Computed values

Task: estimate the r2SCAN with HSE06 band edges result for Si_i in orthorhombic BeSiN2 (remark: further charges may be stable).
Answer: transition level above valence band (0/-1) 5.36 eV and transition level below conduction band (0/-1) 1.14 eV